Task: estimate the r²SCAN+rVV10 result for wurtzite GeSi (space group P63mc).
Answer: unit cell volume 84.60 Å³, number of atoms in the cell 4 and volume per atom 21.15 Å³